DFT results

- Ni$_6$SnSb in #187: PBEsol+DMFT γ 16.720 mJ/(mol K²)
- Hf$_2$TaAlC$_4$ in #47: PBEsol lowest optical phonon frequency at Γ (imaginary shown as negative) 71.27 cm⁻¹, α$_V$/3 (300 K) 7.361 ×10⁻⁶ K⁻¹, Grüneisen coefficient at a temperature of 300 K 2.023, Cp (300 K) 152.00 J/(mol K), entropy (298.15 K) 154.24 J/(mol K)
- AgMgRuF$_6$ in #163: r2SCAN vibrational contribution to the entropy at 50 K 27.0 J/(mol K), vibrational contribution to the entropy at 100 K 75.6 J/(mol K), vibrational contribution to the entropy at 200 K 164.7 J/(mol K), vibrational contribution to the entropy at 298 K 235.8 J/(mol K), vibrational contribution to the entropy at 600 K 378.9 J/(mol K), vibrational contribution to the entropy at 1000 K 490.5 J/(mol K)
- spodiosite-type Ca$_2$CrO$_4$Cl: r2SCAN+U vibrational contribution to the entropy at 50 K 11.2 J/(mol K), vibrational contribution to the entropy at 100 K 46.4 J/(mol K), vibrational contribution to the entropy at 200 K 120.8 J/(mol K), vibrational contribution to the entropy at 298 K 179.2 J/(mol K), vibrational contribution to the entropy at 600 K 300.8 J/(mol K), vibrational contribution to the entropy at 1000 K 397.6 J/(mol K)